Simulation summary

C19H20O4 (space group P1, triclinic)
functional: r²SCAN+rVV10
mean net atomic charge of C from Bader analysis: 0.20 e
mean net atomic charge of H from Bader analysis: 0.05 e
mean net atomic charge of O from Bader analysis: -1.20 e

Pd2Ag2Au7 (space group Immm, orthorhombic)
functional: r²SCAN
mean net atomic charge of Pd from Bader analysis: 0.03 e
mean net atomic charge of Ag from Bader analysis: 0.30 e
mean net atomic charge of Au from Bader analysis: -0.10 e

K2TeBr4 (space group I4/mmm)
functional: r²SCAN+rVV10
mean net atomic charge of K from Bader analysis: 0.86 e
mean net atomic charge of Te from Bader analysis: 0.67 e
mean net atomic charge of Br from Bader analysis: -0.59 e

Ca2AuGa3Al4 (space group P-4m2)
functional: r²SCAN
mean net atomic charge of Ca from Bader analysis: 1.39 e
mean net atomic charge of Au from Bader analysis: -2.16 e
mean net atomic charge of Ga from Bader analysis: -1.83 e
mean net atomic charge of Al from Bader analysis: 1.21 e

SrMg2ZnSn (space group I4mm, tetragonal)
functional: r²SCAN
mean net atomic charge of Sr from Bader analysis: 1.37 e
mean net atomic charge of Mg from Bader analysis: 1.34 e
mean net atomic charge of Zn from Bader analysis: -1.79 e
mean net atomic charge of Sn from Bader analysis: -2.25 e

Ag3TeI (space group R3, rhombohedral)
functional: r²SCAN+rVV10
mean net atomic charge of Ag from Bader analysis: 0.22 e
mean net atomic charge of Te from Bader analysis: -0.29 e
mean net atomic charge of I from Bader analysis: -0.36 e

Mg3Au4Ga (space group P4/mmm, tetragonal)
functional: r²SCAN
mean net atomic charge of Mg from Bader analysis: 1.63 e
mean net atomic charge of Au from Bader analysis: -1.34 e
mean net atomic charge of Ga from Bader analysis: 0.48 e

UCr4C4 (space group I4/m, tetragonal)
functional: r²SCAN
mean net atomic charge of U from Bader analysis: 1.80 e
mean net atomic charge of Cr from Bader analysis: 1.14 e
mean net atomic charge of C from Bader analysis: -1.59 e

MgWB4 (space group Immm, orthorhombic)
functional: r²SCAN
mean net atomic charge of Mg from Bader analysis: 1.69 e
mean net atomic charge of W from Bader analysis: 1.10 e
mean net atomic charge of B from Bader analysis: -0.70 e

Ca2RhPd (space group P4/mmm, tetragonal)
functional: r²SCAN
mean net atomic charge of Ca from Bader analysis: 1.29 e
mean net atomic charge of Rh from Bader analysis: -1.38 e
mean net atomic charge of Pd from Bader analysis: -1.20 e

Y3Ni2Ga2 (space group Pbcm)
functional: r²SCAN
mean net atomic charge of Y from Bader analysis: 1.50 e
mean net atomic charge of Ni from Bader analysis: -1.12 e
mean net atomic charge of Ga from Bader analysis: -1.13 e

Ca2Nb2O7 (space group P-1, triclinic)
functional: r²SCAN
mean net atomic charge of Ca from Bader analysis: 1.65 e
mean net atomic charge of Nb from Bader analysis: 2.72 e
mean net atomic charge of O from Bader analysis: -1.25 e

Cu2Au3Zn (space group Cmmm, orthorhombic)
functional: r²SCAN
mean net atomic charge of Cu from Bader analysis: 0.36 e
mean net atomic charge of Au from Bader analysis: -0.46 e
mean net atomic charge of Zn from Bader analysis: 0.65 e

ScIr3B (space group Pm-3m, cubic)
functional: r²SCAN
mean net atomic charge of Sc from Bader analysis: 1.74 e
mean net atomic charge of Ir from Bader analysis: -0.60 e
mean net atomic charge of B from Bader analysis: 0.07 e

K2SnCl2F4 (space group I4/mmm, tetragonal)
functional: r²SCAN
mean net atomic charge of K from Bader analysis: 0.91 e
mean net atomic charge of Sn from Bader analysis: 2.63 e
mean net atomic charge of Cl from Bader analysis: -0.67 e
mean net atomic charge of F from Bader analysis: -0.77 e

Y2Ag2Al (space group Immm, orthorhombic)
functional: r²SCAN
mean net atomic charge of Y from Bader analysis: 1.58 e
mean net atomic charge of Ag from Bader analysis: -1.59 e
mean net atomic charge of Al from Bader analysis: 0.03 e